DFT results

Task: estimate the r²SCAN result for the (001) face of monoclinic ZnAs2 (ZnAs-terminated, with ZnAs and 2 As beneath).
Answer: direction-averaged surface stress (tensile positive) 1.6 N/m

Task: estimate the r²SCAN result for the (001) face of monoclinic Ni2Y3La2 (space group No. 12) (terminated by a half-occupied layer of Y, with La beneath).
Answer: direction-averaged surface stress (tensile positive) 0.7 N/m

Task: estimate the r²SCAN result for the (001) face of tetragonal LuBa2O4 (space group No. 139) (O-terminated, with Ba beneath).
Answer: direction-averaged surface stress (tensile positive) 0.5 N/m

Task: estimate the r2SCAN+rVV10 result for the (110) face of orthorhombic La3SrTe4 (space group No. 65) (terminated by a half-occupied layer of SrLa, with 2 Te beneath).
Answer: direction-averaged surface stress (tensile positive) 0.2 N/m

Q: What does r2SCAN+rVV10 give for the (001) surface of Ga2SnSe4 (space group Cccm) (ending in half a plane of Sn over Se)?
A: The direction-averaged surface stress (tensile positive) is -0.1 N/m.

Q: What does r2SCAN+rVV10 give for the (201) surface of Sr3GaP3 (space group Cmce) (ending in Sr over P, P, Sr and Ga)?
A: The direction-averaged surface stress (tensile positive) is 0.6 N/m.

Task: estimate the r2SCAN+rVV10 result for the (100) surface of PF5 (space group I4/m) (ending in half a plane of F over F).
Answer: direction-averaged surface stress (tensile positive) 0.1 N/m

Task: estimate the r²SCAN result for the (110) face of monoclinic Pd2Ca2Sb (space group No. 15) (terminated by a half-occupied layer of Ca, with Pd beneath).
Answer: direction-averaged surface stress (tensile positive) 0.8 N/m

Q: What does r²SCAN give for the (001) face of monoclinic Ni2Co5 (space group No. 12) (Co-terminated, with Ni, Co, Co and Co beneath)?
A: The direction-averaged surface stress (tensile positive) is 1.8 N/m.

Task: estimate the r²SCAN result for the (112) face of tetragonal Ba5Si3 (space group No. 130) (Ba-terminated, with Ba and Ba beneath).
Answer: direction-averaged surface stress (tensile positive) 0.9 N/m

Q: What does r²SCAN give for the (100) surface of Ba3Mg7In4 (space group C2/m) (ending in Ba over Mg)?
A: The direction-averaged surface stress (tensile positive) is 0.7 N/m.

Task: estimate the r2SCAN+U result for the (10-11) face of rhombohedral Nb3TiO6 (space group No. 148) (O-terminated, with O and Nb beneath).
Answer: direction-averaged surface stress (tensile positive) -0.2 N/m